formula & space group & theory & remark & result \\
\hline
AlSnCu & No. 46 & r2SCAN+SOC & - & cell volume V 207.0 Å³; number of atoms in the cell 12 \\
U3AsN4 & R-3m & r²SCAN & - & volume of the unit cell (hexagonal axes) 369.6 Å³; number of atoms in the cell 24 \\
Gd$_{3}$Cu$_{2}$Ge$_{4}$ & No. 12 & r²SCAN & - & cell volume 361.8 Å³; number of formula units Z 2 \\
Ti$_{3}$VN$_{2}$ & No. 74 & r²SCAN & - & unit cell volume (Z = 4) 284.7 Å³; volume per atom 11.86 Å³ \\
YHAt$_{2}$ & No. 194 & r2SCAN+rVV10 & - & unit cell volume 226.6 Å³; number of atoms in the cell 8 \\
Ni$_{2}$GeSi & No. 4 & PET-MAD-S 1.6 (machine-learned potential) & doubtful: it relaxed to a cell whose proportions differ from the given one's by over 8% & volume of the unit cell (8 atoms) 98.57 Å³ \\
PdSeS & No. 14 & r2SCAN+rVV10 & - & volume of the conventional unit cell 246.6 Å³; number of atoms in the cell 12; volume per atom 20.55 Å³ \\
Ta4Au & I4/m & vdW-DF2 & - & conventional cell volume 192.4 Å³; number of formula units Z 2 \\
SrPbHf2O6 & Cm & HSE & - & volume of the conventional unit cell (20 atoms) 300.8 Å³ \\
Ag$_{2}$HfWO$_{6}$ & No. 146 & HSE & - & cell volume (hexagonal axes, Z = 3) 415.9 Å³; volume per atom 13.86 Å³ \\
YFe$_{4}$ & No. 139 & GGA-PBE & - & volume of the unit cell 147.5 Å³; number of atoms in the cell 10 \\
CdZnS$_{2}$ & No. 33 & GGA-PBEsol & - & cell volume 348.3 Å³; number of formula units Z 4; volume per atom 21.77 Å³ \\
cubic CoO & No. 225 & vdW-DF-cx & not the ground state & conventional cell volume 72.12 Å³; number of atoms in the cell 8; volume per atom 9.014 Å³ \\
LaYO$_{3}$ & No. 74 & r2SCAN+rVV10 & - & cell volume V (20 atoms) 306.5 Å³ \\
K$_{2}$AuBi & No. 63 & r2SCAN+rVV10 & - & volume of the unit cell 548.0 Å³; number of atoms in the cell 16 \\
HfNiSi3 & Cmmm & HSE & - & unit cell volume 293.0 Å³; number of formula units Z 4 \\